Simulation summary

Cu2O3 (Fdd2) / r2SCAN+rVV10 / formation energy: -0.60 eV per atom
Au4Cu2Zn3 (C2/m) / r2SCAN+SOC / formation energy: -0.16 eV per atom
Na2Mg(SO3)2·2H2O (P-1) / r2SCAN+rVV10 / formation energy: -1.66 eV per atom
MgHg4Se5 (R3m) / DFT-r2SCAN / formation energy: -0.49 eV per atom
ZnInAlS4 (I-4) / DFT-HSE06 / formation energy: -0.98 eV per atom
Zr3AlC2 MAX phase / r2SCAN+rVV10 / formation energy: -0.87 eV per atom
In4Te2S (Pnnm) / r2SCAN+rVV10 / formation energy: -0.41 eV per atom
La3NiSn2 (Pnma) / DFT-r2SCAN / formation energy: -0.76 eV per atom
Tl2Sb2O(PO4)2 (Pbcn) / DFT-r2SCAN / formation energy: -1.81 eV per atom
RbMg4Bi3 (P4/mmm) / DFT-r2SCAN / formation energy: -0.48 eV per atom
USb (Pm-3m) / DFT-PBEsol / formation energy: -0.06 eV per atom; vs measured: USb (Fm-3m): formation enthalpy = -139 kJ/mol (298.15 K, direct reaction calorimetry)
FeNiGe (Pnma), no spin / DFT-r2SCAN / formation energy: 0.13 eV per atom
Au4TeSe (P4mm) / HSE06+D3(BJ) (remark: doubtful: it includes the strain energy of another functional's geometry) / formation energy: 0.10 eV per atom
Au7Cu (Fmmm) / MACE-MPA-0 (machine-learned potential) / formation energy: 0.00 eV per atom
Ni3Si (Pm-3m) / DFT-r2SCAN / formation energy: -0.44 eV per atom; vs measured: formation enthalpy = -149 kJ/mol (298 K)
Sr3PbTe4 (Pmmm) / r2SCAN+rVV10 / formation energy: -1.64 eV per atom
Ti5C4O (R-3m) / DFT-HSE06 / formation energy: -1.37 eV per atom
BaSrVWO6 (R-3m) / DFT-HSE06 / formation energy: -2.75 eV per atom
CaNiZnAl2 (I4mm) / PET-OMat-S (machine-learned potential) / formation energy: -0.37 eV per atom
Ti2RuSi2 (P4/mbm) / revTPSS (remark: doubtful: it includes the strain energy of another functional's geometry) / formation energy: -0.86 eV per atom
Sr4ZnO5 (I4/mmm) / WC (remark: doubtful: it includes the strain energy of another functional's geometry) / formation energy: -2.43 eV per atom
C5H9NSe3S (P1) / SCAN (remark: doubtful: it includes the strain energy of another functional's geometry) / formation energy: 0.01 eV per atom
Y2Rh4IrB4 (Fmmm) / DFT-r2SCAN / formation energy: -0.81 eV per atom
RbK2MnBr6 (P2_1/c) / r2SCAN+U+rVV10 / formation energy: -1.52 eV per atom